Calculated properties

1. AlTaWO7 [P21/c]: r2SCAN+rVV10 unit cell volume 849.6 Å³, number of formula units Z 8
2. InVO4 (indium vanadate) [Cmmm]: GGA-PBE unit cell volume 139.9 Å³, number of formula units Z 2
3. AlAg2NaCl6 [Fm-3m]: r2SCAN meta-GGA unit cell volume (Z = 4) 918.6 Å³
4. Ag5Sr [P6/mmm]: AM05 unit cell volume 126.7 Å³, number of formula units Z 1, volume per atom 21.12 Å³